Formula; Symmetry; System; Method; Remark; Result
Ca2BN2H; Pnma; -; r²SCAN with spin–orbit coupling; -; "VB spin splitting 0.00 meV; α (VB spin splitting) 0.00 eV Å; energy separation of the spin-split conduction bands 0.00 meV; spin-splitting coefficient αCB 0.00 eV Å"
TaVO5; Pnma; neutral O vacancy, site 4a at 0 0 0, O-rich; r²SCAN; -; "defect formation energy (no ionic relaxation) 6.81 eV; total magnetic moment change ΔM 0.0 μ_B"
Hf4SbN3; P63/mmc; -; r²SCAN; -; "mass per unit volume 13.00 g/cm^3; energy above the convex hull of competing phases 154 meV/atom; E_coh 6.79 eV atom⁻¹; density of states at the Fermi level 0.34 per eV per atom"
Rh5NiSc6; Immm; -; r²SCAN; -; B0 144 GPa
AlAs(110) (F-43m) on a BaO(100) (Fm-3m) substrate; -; -; r²SCAN+rVV10; -; "separation work 0.960 J/m^2; shortest interatomic distance across the interface 1.76 Å; interface dipole 3.30 eV"
monoclinic Al2 Cu2 Se1 Te3; C2; substitutional Er impurity at the Cu site, at the allowed chemical potentials that minimize its formation energy; r²SCAN+rVV10 with HSE06 band edges; further charges may be stable; "formation energy at the VBM for charge state +2 1.69 eV; formation energy at the VBM for charge state +1 2.71 eV; formation energy at the VBM for charge state 0 3.72 eV; formation energy at the VBM for charge state -1 5.79 eV; formation energy at the VBM for charge state -2 7.69 eV; formation energy at the VBM for charge state -3 10.43 eV"
ReUB4; Cmmm; -; r²SCAN; -; E_form -0.58 eV atom⁻¹
BaRh(PO4)2; C2/m; at 600 K; r²SCAN; -; "Λ_median of heat-carrying phonons 1.2 nm; κ-weighted median phonon speed 2.2 km s⁻¹; median lifetime of the phonons responsible for heat conduction 0.54 ps"